DFT results

With r²SCAN+rVV10, we obtain for Hf0.8Sr0.11Si0.09O1.446N0.296 glass (remark: a learned potential made the glass) a gravimetric density of 8.223 g cm⁻³, a Young's modulus of 124.124 GPa, an average cation coordination number of 5.912, an average bond length of 2.152 angstrom and an E_form of -3.252 eV/atom. With DFT (r2SCAN), we obtain for Al2B5 in R-3m, no. 166 a volumetric mass density of 3.00 g cm⁻³, an E_compound − E_competing phases of 369 meV per atom, a cohesion energy of 5.14 eV/atom and a DOS(EF) of 0.16 per eV per atom. With DFT (r2SCAN), we obtain for Sn3Ga2In in Pn-3m, no. 224 (remark: elastically unstable) a volumetric mass density of 6.39 g cm⁻³. With DFT (r2SCAN), we obtain for ZrK2Cl3F3 in P-3, no. 147 a volumetric mass density of 2.51 g cm⁻³, an E_compound − E_competing phases of 35 meV per atom and a cohesion energy of 4.51 eV/atom.